Simulation summary

| formula | space group | functional | result | experiment |
|---|---|---|---|---|
| troilite iron monosulfide | - | r²SCAN + SOC | magnetic anisotropy energy density -0.51 MJ/m³; magnetocrystalline anisotropy energy -0.096 meV per magnetic atom | FeS (NiAs type, P63/mmc): magnetic anisotropy constant 0.01 MJ/m³ |
| MnPt6In | P4/mmm | r²SCAN + SOC | magnetic anisotropy energy density 0.44 MJ/m³; magnetocrystalline anisotropy energy 0.34 meV per magnetic atom; μ₀H_K 2.5 T; κ (magnetic hardness) 1.68; theoretical (BH)_max 39 kJ/m³; total spin magnetisation (μ₀M_spin) 0.44 T | - |
| W2CrRh9 | P4/mmm | r²SCAN + SOC | magnetic anisotropy energy density 0.68 MJ/m³; magnetocrystalline anisotropy energy 0.71 meV per magnetic atom; total spin magnetisation (μ₀M_spin) 0.18 T | - |